First-principles data

Compound & Case & Theory & Remark & Result \\
\hline
melt-quenched amorphous silicon-nitrogen-oxygen (40 at.% Si, 40 at.% N and 20 at.% O) & nitrogen on the oxygen site (N_O) & HSE & this method missed its lab check in oxides; a learned potential made the glass & standard deviation over sites of the vertical charge transition level above the VBM, charge 0 to -1 0.21 eV; standard deviation over sites of the vertical charge transition level above the VBM, charge -1 to 0 0.06 eV \\
melt-quenched amorphous lanthanum-oxygen (40 at.% La and 60 at.% O) & substitutional thallium on the lanthanum site (Tl_La) & HSE & this method missed its lab check; a learned potential made the glass & standard deviation over sites of the vertical charge transition level above the VBM, charge +1 to 0 0.51 eV; standard deviation over sites of the vertical charge transition level above the VBM, charge 0 to -1 0.21 eV; standard deviation over sites of the vertical charge transition level above the VBM, charge -1 to 0 0.27 eV; standard deviation over sites of the vertical charge transition level above the VBM, charge -1 to -2 0.32 eV; standard deviation over sites of the vertical charge transition level above the VBM, charge -2 to -1 0.22 eV \\
amorphous Ta2O5 & In on Ta's site & HSE & this method missed its lab check; a learned potential made the glass; often inside a band & standard deviation over sites of the vertical charge transition level above the VBM, charge -3 to -4 0.14 eV \\
amorphous HfAl2O5 & interstitial Cl & HSE & this method missed its lab check; a learned potential made the glass; only 2 of 6 sites gave a value & standard deviation over sites of the vertical charge transition level above the VBM, charge 0 to +1 0.23 eV \\